At the DFT-LDA level, Sr2AlFeO6 (space group Fm-3m) (remark: not the ground state; doubtful: the cell and its end members may not have kept one structure) shows an energy of mixing ΔE_mix (reference states: SrFeO3 and SrAlO3, both in space group Pm-3m) of -47.64 meV atom⁻¹.